{"compound": "PtAsS", "space_group": "P213, no. 198", "system": "(1 0 0) surface plane", "method": "DFT-r2SCAN", "E_vac − E_VBM [eV]": 5.28}
{"compound": "Rb3LaSc2Se6", "space_group": "C2/m, no. 12", "method": "r2SCAN+rVV10 shifted to the HSE06 gap", "n(589 nm, E ⊥ ab)": 2.38, "RI at 589 nm (along b)": 2.58, "n (E ∥ a, λ = 589 nm)": 2.58}
{"compound": "BaGeSi3O9", "space_group": "P-6c2", "system": "Al on Ge's site, in the growth that favours it most", "method": "r2SCAN with HSE06 band edges", "remark": "further charges may be stable", "charge-state 0 formation energy (EF at the VB maximum) [eV]": 1.27, "charge-state -1 formation energy (EF at the VB maximum) [eV]": 2.97}
{"compound": "K3NaSn3Se8", "space_group": "P4/nbm, no. 125", "system": "geometry optimized at the r²SCAN+rVV10 level", "method": "an optimally tuned hybrid with spin-orbit coupling", "calculated smallest direct gap [eV]": 3.02}
{"compound": "Tl8Pb", "space_group": "I4/mmm", "method": "DFT-r2SCAN", "electric field gradient Vzz at Pb [×10²¹ V/m²]": 7.87, "lead electric field gradient (EFG) asymmetry parameter": 0.00}
{"compound": "Fe2Pt3", "space_group": "Fdd2, no. 43", "system": "(1 0 0) surface plane, film thickness 9.2 Å", "method": "DFT-r2SCAN", "electron work function [eV]": 5.22}
{"compound": "EuLaI4", "space_group": "C2/c", "system": "Hf substituting for Eu, 1 in 4", "method": "DFT-HSE06", "remark": "doubtful: it includes the strain energy of another functional's geometry", "substitution energy E_sub [eV]": 4.98}
{"compound": "Hf2B2C", "space_group": "R-3m, no. 166", "method": "DFT-PBEsol", "resistivity of a square wire of width 8 nm at room temperature [μΩ·cm]": 31.9}
{"compound": "Ba2Au4InSn3", "space_group": "P-4m2, no. 115", "method": "DFT-r2SCAN", "shortest Au–Sn distance [Å]": 2.75, "shortest Au–In distance [Å]": 2.83, "shortest Ba–Au distance [Å]": 3.64}
{"compound": "KCa3RhO6", "space_group": "R-3c", "method": "DFT-r2SCAN", "mean K Bader volume [Å³]": 16.1, "mean Ca Bader volume [Å³]": 11.9, "mean Rh Bader volume [Å³]": 10.0, "mean O Bader volume [Å³]": 13.7}
{"compound": "YBiWO6", "space_group": "P-31c, no. 163", "method": "DFT-r2SCAN", "B/G ratio": 2.13, "speed of sound (longitudinal) [km/s]": 5.34, "S-wave velocity VS [km/s]": 2.87, "mean sound speed [km/s]": 3.20, "ΘD [K]": 395, "glass limit of κ_lat [W/mK]": 1.1}
{"compound": "MgCu2-type PrNi2", "method": "DFT-r2SCAN", "one-dimensional rms displacement of Pr atoms at 298 K [Å]": 0.100, "one-dimensional rms displacement of Ni atoms at 298 K [Å]": 0.088}